Simulation summary

## Fe3Ge [Fm-3m]
r2SCAN+rVV10 results
magnetic moment: 7.1 μB per formula unit